DFT results

crystal, symmetry, theory, result
A15 V₃Sb, -, HSE12s, volume of the conventional unit cell 115.1 Å³; number of atoms in the cell 8; volume per atom 14.38 Å³
InAl2F9, P321, r²SCAN, volume of the conventional unit cell (Z = 1) 146.6 Å³